Simulation summary

r2SCAN run on Sc3CuSn3 in C2/m finished: plasma energy ħω_p = 2.24 eV, Fermi velocity vF (rms) = 2.66 ×10⁵ m/s, ρλ = 28.4 ×10⁻¹⁶ Ω m², lowest free-carrier plasma energy = 1.85 eV, plasma frequency along the direction where it is highest = 2.63 eV, ρλ product along the best axis = 19.6 ×10⁻¹⁶ Ω m²
r2SCAN run on Hf2Mo3Cr in R-3m finished: plasma energy ħω_p = 3.96 eV, Fermi velocity vF (rms) = 4.21 ×10⁵ m/s, ρλ = 14.4 ×10⁻¹⁶ Ω m², lowest free-carrier plasma energy = 2.30 eV, plasma frequency along the direction where it is highest = 4.57 eV, ρλ product along the best axis = 11.1 ×10⁻¹⁶ Ω m²
r2SCAN run on La3GaSn6 in Cmmm finished: plasma energy ħω_p = 3.80 eV, Fermi velocity vF (rms) = 5.17 ×10⁵ m/s, ρλ = 19.8 ×10⁻¹⁶ Ω m², lowest free-carrier plasma energy = 2.72 eV, plasma frequency along the direction where it is highest = 4.42 eV, ρλ product along the best axis = 15.0 ×10⁻¹⁶ Ω m²
r2SCAN run on Mn3Ni in P63/mmc finished: plasma energy ħω_p = 3.44 eV, Fermi velocity vF (rms) = 3.67 ×10⁵ m/s, ρλ = 16.6 ×10⁻¹⁶ Ω m², lowest free-carrier plasma energy = 2.96 eV, plasma frequency along the direction where it is highest = 4.24 eV, ρλ product along the best axis = 11.3 ×10⁻¹⁶ Ω m²
r2SCAN run on Sc2CuAl3 in R-3m finished: plasma energy ħω_p = 4.80 eV, Fermi velocity vF (rms) = 4.82 ×10⁵ m/s, ρλ = 11.0 ×10⁻¹⁶ Ω m², lowest free-carrier plasma energy = 4.64 eV, plasma frequency along the direction where it is highest = 5.10 eV, ρλ product along the best axis = 9.56 ×10⁻¹⁶ Ω m²
r2SCAN run on YV6Ge6 in Immm finished: plasma energy ħω_p = 2.47 eV, Fermi velocity vF (rms) = 3.34 ×10⁵ m/s, ρλ = 28.1 ×10⁻¹⁶ Ω m², lowest free-carrier plasma energy = 1.96 eV, plasma frequency along the direction where it is highest = 2.85 eV, ρλ product along the best axis = 21.4 ×10⁻¹⁶ Ω m²
r2SCAN run on Ti4Fe2Ga5 in P2/m finished: plasma energy ħω_p = 3.21 eV, Fermi velocity vF (rms) = 3.58 ×10⁵ m/s, ρλ = 18.4 ×10⁻¹⁶ Ω m², lowest free-carrier plasma energy = 2.30 eV, plasma frequency along the direction where it is highest = 4.25 eV, ρλ product along the best axis = 11.2 ×10⁻¹⁶ Ω m²
r2SCAN run on Y2Mn3Al9 in Cmcm finished: plasma energy ħω_p = 2.17 eV, Fermi velocity vF (rms) = 3.15 ×10⁵ m/s, ρλ = 38.9 ×10⁻¹⁶ Ω m², lowest free-carrier plasma energy = 1.91 eV, plasma frequency along the direction where it is highest = 2.45 eV, ρλ product along the best axis = 27.8 ×10⁻¹⁶ Ω m²
r2SCAN run on NbRh6Zn5 in Cmmm finished: plasma energy ħω_p = 3.99 eV, Fermi velocity vF (rms) = 4.76 ×10⁵ m/s, ρλ = 16.0 ×10⁻¹⁶ Ω m², lowest free-carrier plasma energy = 3.43 eV, plasma frequency along the direction where it is highest = 4.79 eV, ρλ product along the best axis = 11.8 ×10⁻¹⁶ Ω m²
r2SCAN run on Y2Sc3 in I4/mmm finished: plasma energy ħω_p = 2.02 eV, Fermi velocity vF (rms) = 2.30 ×10⁵ m/s, ρλ = 32.8 ×10⁻¹⁶ Ω m², lowest free-carrier plasma energy = 1.47 eV, plasma frequency along the direction where it is highest = 2.25 eV, ρλ product along the best axis = 26.9 ×10⁻¹⁶ Ω m²
r2SCAN run on Sc5Ni6Al in Immm finished: plasma energy ħω_p = 4.67 eV, Fermi velocity vF (rms) = 4.51 ×10⁵ m/s, ρλ = 10.7 ×10⁻¹⁶ Ω m², lowest free-carrier plasma energy = 4.09 eV, plasma frequency along the direction where it is highest = 5.41 eV, ρλ product along the best axis = 8.30 ×10⁻¹⁶ Ω m²
r2SCAN run on La4PdS7 in C2/m finished: plasma energy ħω_p = 0.73 eV, Fermi velocity vF (rms) = 1.96 ×10⁵ m/s, ρλ = 218 ×10⁻¹⁶ Ω m², lowest free-carrier plasma energy = 0.16 eV, plasma frequency along the direction where it is highest = 1.20 eV, ρλ product along the best axis = 90.2 ×10⁻¹⁶ Ω m²
r²SCAN+U+rVV10 run on Tl3Cr2Cl7 in I4/mmm finished: plasma energy ħω_p = 1.67 eV, Fermi velocity vF (rms) = 4.13 ×10⁵ m/s, ρλ = 90.8 ×10⁻¹⁶ Ω m², lowest free-carrier plasma energy = 0.06 eV, plasma frequency along the direction where it is highest = 2.05 eV, ρλ product along the best axis = 60.7 ×10⁻¹⁶ Ω m²
r²SCAN+rVV10 run on Ca3Rh2Bi3 in Cmcm finished: plasma energy ħω_p = 3.01 eV, Fermi velocity vF (rms) = 4.24 ×10⁵ m/s, ρλ = 25.2 ×10⁻¹⁶ Ω m², lowest free-carrier plasma energy = 2.39 eV, plasma frequency along the direction where it is highest = 3.97 eV, ρλ product along the best axis = 16.2 ×10⁻¹⁶ Ω m²
r2SCAN run on Li3NpSn2S6 in C2/m finished: plasma energy ħω_p = 2.13 eV, Fermi velocity vF (rms) = 3.41 ×10⁵ m/s, ρλ = 39.5 ×10⁻¹⁶ Ω m², lowest free-carrier plasma energy = 1.22 eV, plasma frequency along the direction where it is highest = 2.57 eV, ρλ product along the best axis = 27.0 ×10⁻¹⁶ Ω m²
r2SCAN run on ZrPdAu2 in Pmmn finished: plasma energy ħω_p = 4.10 eV, Fermi velocity vF (rms) = 5.12 ×10⁵ m/s, ρλ = 16.7 ×10⁻¹⁶ Ω m², lowest free-carrier plasma energy = 3.23 eV, plasma frequency along the direction where it is highest = 5.17 eV, ρλ product along the best axis = 11.0 ×10⁻¹⁶ Ω m²
r2SCAN run on Ca2In3Si2 in C2/m finished: plasma energy ħω_p = 4.73 eV, Fermi velocity vF (rms) = 7.88 ×10⁵ m/s, ρλ = 18.2 ×10⁻¹⁶ Ω m², lowest free-carrier plasma energy = 3.88 eV, plasma frequency along the direction where it is highest = 5.15 eV, ρλ product along the best axis = 15.3 ×10⁻¹⁶ Ω m²
r2SCAN run on BaIr2Sn2 in P4/nmm finished: plasma energy ħω_p = 3.39 eV, Fermi velocity vF (rms) = 4.43 ×10⁵ m/s, ρλ = 20.1 ×10⁻¹⁶ Ω m², lowest free-carrier plasma energy = 1.80 eV, plasma frequency along the direction where it is highest = 3.95 eV, ρλ product along the best axis = 14.8 ×10⁻¹⁶ Ω m²
r2SCAN run on MgWB4 in P6/mmm finished: plasma energy ħω_p = 5.20 eV, Fermi velocity vF (rms) = 8.42 ×10⁵ m/s, ρλ = 15.6 ×10⁻¹⁶ Ω m², lowest free-carrier plasma energy = 3.26 eV, plasma frequency along the direction where it is highest = 5.94 eV, ρλ product along the best axis = 12.1 ×10⁻¹⁶ Ω m²
r2SCAN run on Ta3Ru2Pt in Pmma finished: plasma energy ħω_p = 4.38 eV, Fermi velocity vF (rms) = 4.11 ×10⁵ m/s, ρλ = 10.9 ×10⁻¹⁶ Ω m², lowest free-carrier plasma energy = 3.62 eV, plasma frequency along the direction where it is highest = 4.95 eV, ρλ product along the best axis = 9.04 ×10⁻¹⁶ Ω m²
r2SCAN run on AgNiTe2 in R-3m finished: plasma energy ħω_p = 5.38 eV, Fermi velocity vF (rms) = 6.88 ×10⁵ m/s, ρλ = 12.6 ×10⁻¹⁶ Ω m², lowest free-carrier plasma energy = 4.58 eV, plasma frequency along the direction where it is highest = 5.74 eV, ρλ product along the best axis = 11.1 ×10⁻¹⁶ Ω m²
r2SCAN run on NbFeNi14 in P4/mmm finished: plasma energy ħω_p = 3.19 eV, Fermi velocity vF (rms) = 1.91 ×10⁵ m/s, ρλ = 13.0 ×10⁻¹⁶ Ω m², lowest free-carrier plasma energy = 2.55 eV, plasma frequency along the direction where it is highest = 3.47 eV, ρλ product along the best axis = 11.9 ×10⁻¹⁶ Ω m²
r2SCAN run on ScPd5B in P4/mmm finished: plasma energy ħω_p = 3.97 eV, Fermi velocity vF (rms) = 4.81 ×10⁵ m/s, ρλ = 16.4 ×10⁻¹⁶ Ω m², lowest free-carrier plasma energy = 3.67 eV, plasma frequency along the direction where it is highest = 4.12 eV, ρλ product along the best axis = 15.4 ×10⁻¹⁶ Ω m²
r2SCAN run on CaIrP in P2_13 finished: plasma energy ħω_p = 2.68 eV, Fermi velocity vF (rms) = 5.29 ×10⁵ m/s, ρλ = 36.5 ×10⁻¹⁶ Ω m²